First-principles data

| Crystal | Symmetry | Method | Result | measured |
|---|---|---|---|---|
| KLiBe<sub>2</sub>As<sub>2</sub> | P6<sub>3</sub>/mmc, No. 194 | r2SCAN | D<sub>calc</sub> 3.14 g cm⁻³; E<sub>coh</sub> per atom 3.17 eV atom⁻¹ | - |
| LiTmCuF6 | P312 | r2SCAN | D<sub>calc</sub> 5.50 g cm⁻³; ΔE vs. competing phases 59 meV per atom | - |
| Li<sub>2</sub>HgO<sub>2</sub> | I4/mmm, No. 139 | r²SCAN+D4 | D<sub>calc</sub> 5.93 g cm⁻³ | - |
| monoclinic perovskite BiMnO<sub>3</sub> | C2/c, No. 15 | r2SCAN | D<sub>calc</sub> 8.50 g cm⁻³; ΔE vs. competing phases 34 meV per atom; E<sub>coh</sub> per atom 4.48 eV atom⁻¹; DOS(E<sub>F</sub>) 0.03 per eV per atom | BiMnO3 (perovskite): density 8.43 g/cm³ (from unit-cell volume) |
| Li<sub>3</sub>TaO<sub>4</sub> | Pmn2<sub>1</sub>, No. 31 | PBE | D<sub>calc</sub> 4.75 g cm⁻³; ΔE vs. competing phases 9 meV per atom | - |
| NdPtSn | P-62m | PBE | D<sub>calc</sub> 10.85 g cm⁻³; ΔE vs. competing phases -118 meV per atom; DOS(E<sub>F</sub>) 0.33 per eV per atom | - |
| Mg<sub>2</sub>AlSi<sub>2</sub>N<sub>5</sub> | P1, No. 1 | r2SCAN | D<sub>calc</sub> 3.18 g cm⁻³; ΔE vs. competing phases 33 meV per atom; E<sub>coh</sub> per atom 5.42 eV atom⁻¹ | - |
| LiBiO<sub>2</sub> | Cc, No. 9 | r²SCAN+rVV10 | D<sub>calc</sub> 7.39 g cm⁻³; ΔE vs. competing phases 99 meV per atom; E<sub>coh</sub> per atom 4.01 eV atom⁻¹ | - |
| antifluorite Li<sub>2</sub>S | Fm-3m, No. 225 | vdW-DF3-opt2 | D<sub>calc</sub> 1.68 g cm⁻³; ΔE vs. competing phases -747 meV per atom | density 1.66 g/cm³ (given as specific gravity) |
| Mn<sub>2</sub>TlAsTe | P4mm, No. 99 | r2SCAN | D<sub>calc</sub> 5.72 g cm⁻³; E<sub>coh</sub> per atom 3.15 eV atom⁻¹ | - |
| PbNb2O6 | Amm2 | r2SCAN | D<sub>calc</sub> 6.39 g cm⁻³; ΔE vs. competing phases 41 meV per atom; E<sub>coh</sub> per atom 6.20 eV atom⁻¹ | PbNb2O6 (phase not stated): density 6.6 g/cm³ (298 K) |
| Ti<sub>4</sub>MoRuB<sub>4</sub> | P4/m, No. 83 | r2SCAN | D<sub>calc</sub> 6.42 g cm⁻³; ΔE vs. competing phases 34 meV per atom; E<sub>coh</sub> per atom 6.39 eV atom⁻¹; DOS(E<sub>F</sub>) 0.26 per eV per atom | - |